| Formula | Symmetry | Case | Method | Remark | Result |
|---|---|---|---|---|---|
| film of I-42d CdGeAs₂ (101) on P4₂/mnm TiO₂ (110) | - | - | r2SCAN+rVV10 | - | ideal work of separation 0.452 J m⁻²; d_min (film–substrate) 2.34 Å; interface dipole Δ -0.400 eV |
| Ba2Pd2Al | R-3m | - | r2SCAN+rVV10 | - | μ_Ba 0.05 μ_B |
| AgZn₂AlTe₄ | No. 121 | - | GW (G0W0 from r2SCAN) | - | theoretical band-gap energy 2.33 eV |
| CdAs2 | P41212 | - | r2SCAN+rVV10 | without LO-TO splitting | maximum zone-center phonon frequency (no LO-TO splitting) 269 cm-1 |
| TaMo₂ | No. 139 | - | DFT (r2SCAN) | - | resistivity–mean free path product along the worst axis 11.4 ×10⁻¹⁶ Ω m² |
| Zr₃Ir₂In₃ | No. 189 | - | DFT (r2SCAN) | - | interband ε2 at 3 eV 15; interband ε2 at 5 eV 11 |
| cubic Sr₂ZnMoO₆ | - | electron transport | r2SCAN + spin-orbit coupling | - | peak τ-scaled power factor σS²/τ at 300 K 21 ×10¹⁰ W/(m K² s); peak τ-scaled power factor σS²/τ at 600 K 42 ×10¹⁰ W/(m K² s); peak τ-scaled power factor σS²/τ at 900 K 49 ×10¹⁰ W/(m K² s) |
| BaVF₆ | No. 12 | - | r2SCAN+U | - | magnetisation μ0M 0.10 T |
| CaIn | No. 221 | - | DFT (r2SCAN) | - | density 4.55 g/cc; formation energy with respect to competing phases 7 meV/atom; energy of cohesion 2.82 eV atom⁻¹; electronic DOS g(EF) 0.43 per eV per atom |
| F-43m CdTe (110) with an I-42d CuGaS₂ (110) overlayer | - | - | r2SCAN+rVV10 with HSE06 band edges | - | valence-band edge of CuGaS₂ above that of CdTe -0.23 eV; conduction-band edge of CuGaS₂ above that of CdTe 0.66 eV |
| Ti₄FeIr₅ | No. 123 | - | DFT (r2SCAN) | - | average interband ε₂ between 800 and 2500 nm 31 |
| Co₄Pt₅ | No. 139 | - | DFT (r2SCAN) | - | modulus of elasticity in shear 97.0 GPa; modulus of elasticity 257 GPa; lateral contraction ratio ν 0.32; density 16.5 g/cc; K 242 GPa; A^U 0.62 |